Formula  Space group  Method  Remark  Result
C15 ZrCo2  Fd-3m  BEEF-vdW  -  total spin moment per formula unit 1.15 μB
AgCrF7  P2_1/m, monoclinic  r²SCAN+U+rVV10  -  magnetic moment 0.00 μB per formula unit
PbSn3Se4  Pm  r²SCAN+rVV10  -  magnetic moment 0.00 μB/formula unit
CaVC  P1  r²SCAN  the magnetic order is undecided  net moment per formula unit 0.02 μB